Simulation summary

PbCa₃Te₄ (space group Pmmm) / r²SCAN+rVV10 / distance to the next valence band: 0.56 eV
YSeO₃F (space group P2₁/m) / r2SCAN / distance to the next valence band: 0.00 eV
SnSb4O12 (space group I4/mmm) / r2SCAN / distance to the next valence band: 0.06 eV
Ti₃MgLa₂Ca₂O₁₂ (space group P2₁/c) / r2SCAN / distance to the next valence band: 0.00 eV
Na4ZnP2 (space group R-3m) / r²SCAN+rVV10 / distance to the next valence band: 0.00 eV
Ti₇Ca₂O₁₆ (space group R3̄) / r2SCAN / distance to the next valence band: 0.06 eV
C18H22N2O6 (space group C2) / r²SCAN+rVV10 / distance to the next valence band: 0.56 eV
HgRb₂Se (space group Fm3̄m) / r²SCAN+rVV10 / distance to the next valence band: 0.27 eV